First-principles data

CsRb2Ni2F7 (No. 139) was studied in PBE+U, where its volume of the conventional unit cell (Z = 2) equals 392.6 Å³.